DFT results

With r2SCAN+U, we obtain for cubic MgMo₂O₄ (Fd3̄m) a largest atom-resolved magnetic moment of 1.75 μ_B and a magnetisation μ0M of 0.00 T.